{"compound": "Ca2PdO4", "space_group": "Cmmm", "method": "DFT-r2SCAN", "cell volume V [Å³]": 199.8, "number of atoms in the cell": 14, "volume per atom [Å³]": 14.27}